Computed values

Mn5Ga (space group C2/m), (11-2) surface by r2SCAN => work function 3.88 eV
(11-21)-oriented ErAgPb surface (space group P-62m), AgPb termination above Er by r2SCAN => work function 3.88 eV
Pd7Ag2, slab model of the (10-11) surface, about 11 Å thick ({311} on the underlying cubic axes), with Li for the outermost Ag by PBEsol => work function 4.45 eV
(01-12)-oriented Li4ZnGa2 surface (space group R-3m) by r2SCAN => work function 3.09 eV